We ran r2SCAN+rVV10 on As₂Rb₂Si (Ibam, orthorhombic) and found that its Rb 4p PDOS per atom integrated over occupied states is 6.0, its mean energy of the filled rubidium 4p states measured from the valence band edge is -12.11 eV, its Si 3p PDOS per atom integrated over occupied states is 2.5, its As 4s PDOS per atom integrated over occupied states is 1.7, its mean energy of the filled arsenic 4s states measured from the valence band edge is -10.11 eV and its As 4p PDOS per atom integrated over occupied states is 4.1.
When Ca₂GaNbO₆ (C2/m, monoclinic) is calculated with r2SCAN meta-GGA, the O 2p PDOS per atom integrated over occupied states is 5.1 and the mean energy of the filled oxygen 2p states measured from the valence band edge is -1.94 eV.
We ran r2SCAN+rVV10 on CuAlIBr3 (P1) and found that its Cu 3d PDOS per atom integrated over occupied states is 9.9, its mean energy of the filled copper 3d states measured from the valence band edge is -0.56 eV, its Al 3p PDOS per atom integrated over occupied states is 1.6, its I 5p PDOS per atom integrated over occupied states is 5.3, its mean energy of the filled iodine 5p states measured from the valence band edge is -2.56 eV and its Br 4p PDOS per atom integrated over occupied states is 5.4.
We ran r2SCAN meta-GGA on Pd₄Zn₅Zr (P4/mmm, tetragonal) and found that its Zr 4d PDOS per atom integrated over occupied states is 3.5, its EF-referenced center of mass of the occupied Zr 4d partial DOS is -1.62 eV, its Pd 4d PDOS per atom integrated over occupied states is 9.6, its EF-referenced center of mass of the occupied Pd 4d partial DOS is -3.28 eV, its Zn 3d PDOS per atom integrated over occupied states is 10 and its EF-referenced center of mass of the occupied Zn 3d partial DOS is -7.41 eV.
We ran r2SCAN+U on CaLaCuFeO6 (Pc) and found that its Fe 3d PDOS per atom integrated over occupied states is 5.6, its EF-referenced center of mass of the occupied Fe 3d partial DOS is -5.65 eV, its O 2p PDOS per atom integrated over occupied states is 5.0 and its EF-referenced center of mass of the occupied O 2p partial DOS is -2.49 eV.
When Cl₆LaY (R-3, rhombohedral) is calculated with r2SCAN+rVV10, the La 5d PDOS per atom integrated over occupied states is 1.5, the La 4f PDOS per atom integrated over occupied states is 0.2, the mean energy of the filled lanthanum 4f states measured from the valence band edge is -0.76 eV, the Y 4d PDOS per atom integrated over occupied states is 1.6, the Cl 3p PDOS per atom integrated over occupied states is 5.4 and the mean energy of the filled chlorine 3p states measured from the valence band edge is -1.02 eV.
When AuGa₂InLa (Imm2, orthorhombic) is calculated with r2SCAN meta-GGA, the La 5d PDOS per atom integrated over occupied states is 2.1, the EF-referenced center of mass of the occupied La 5d partial DOS is -2.37 eV, the La 4f PDOS per atom integrated over occupied states is 0.2, the EF-referenced center of mass of the occupied La 4f partial DOS is -1.58 eV, the Au 5d PDOS per atom integrated over occupied states is 9.5 and the EF-referenced center of mass of the occupied Au 5d partial DOS is -5.32 eV.
When Co₂NNb₄ (Fd-3m, cubic) is calculated with r2SCAN meta-GGA, the Nb 4d PDOS per atom integrated over occupied states is 4.1, the EF-referenced center of mass of the occupied Nb 4d partial DOS is -2.54 eV, the Co 3d PDOS per atom integrated over occupied states is 7.7, the EF-referenced center of mass of the occupied Co 3d partial DOS is -2.34 eV, the N 2p PDOS per atom integrated over occupied states is 4.0 and the EF-referenced center of mass of the occupied N 2p partial DOS is -5.93 eV.